First-principles data

According to r2SCAN+U, GaCrSbO6 in P4_2nm (remark: the magnetic order is undecided) has a net moment per formula unit of 0.00 μB. At the r2SCAN+rVV10 level, Na2UO4 in Cmmm shows a net magnetic moment per formula unit of 0.00 μB.